Within HSE06, GeSiSnSr$_2$ in Pm is found to have a unit cell volume (Z = 1) of 138.9 Å³.
Within N12, Cu$_7$Ir in P4/mmm is found to have a unit cell volume of 95.57 Å³ and a number of atoms in the cell of 8.
Within HSE06+D3, As$_2$O$_3$ in P2$_1$ is found to have a unit cell volume (20 atoms) of 340.3 Å³.
Within WC, As$_2$AuCuSr$_2$ in P$\bar{6}$m2 is found to have a unit cell volume (Z = 1) of 139.6 Å³.
EuU4N5 in R-3m was studied in r²SCAN, where its unit cell volume (hexagonal axes, 30 atoms) equals 453.3 Å³.
Within r²SCAN, Rb2TaNbO6 in Fm-3m is found to have a unit cell volume of 527.6 Å³, a number of formula units Z of 4 and a volume per atom of 13.19 Å³.
KLiNbO$_6$Ta in R3 was studied in SevenNet-0 (machine-learned potential), where its unit cell volume (hexagonal axes) equals 386.0 Å³ and its number of formula units Z equals 3.
Hg$_2$MgSSe$_2$ in Immm was studied in GGA-PBEsol, where its unit cell volume (Z = 2) equals 257.4 Å³.
NiO$_4$V in C2/m was studied in GGA-PBEsol (remark: doubtful), where its unit cell volume equals 256.8 Å³, its number of atoms in the cell equals 24 and its volume per atom equals 10.70 Å³.
Within EAM (force field), AuNi$_2$Pt$_3$ in P4/mmm is found to have a unit cell volume of 82.60 Å³ and a number of atoms in the cell of 6.
Within PET-OMAD-S (machine-learned potential), Al$_6$As$_3$Ga$_4$In$_2$P$_9$ in P1 is found to have a unit cell volume of 521.2 Å³ and a number of atoms in the cell of 24.
Within r2SCAN+rVV10, CsK$_2$P in P6$_3$mc is found to have a unit cell volume of 301.0 Å³ and a number of atoms in the cell of 8.